PBE predicts that ZrTi3VN5 (I4mm, no. 107) has a unit cell volume of 201.0 Å³, a number of formula units Z of 2 and a volume per atom of 10.05 Å³.
MACE-MPA-0+D3(BJ) (machine-learned potential) predicts that AuGaSTe (Cc) has a cell volume of 398.0 Å³, a number of formula units Z of 4 and a volume per atom of 24.88 Å³.
PET-MAD-S 1.6+D3(BJ) (machine-learned potential) predicts that Hg8MgCdSe8Te2 (C2, no. 5) has a volume of the conventional unit cell of 1200 Å³ and a number of formula units Z of 2.
r²SCAN+rVV10 predicts that ZrWIr6 (P4/mmm, no. 123) has a volume of the conventional unit cell (8 atoms) of 119.4 Å³.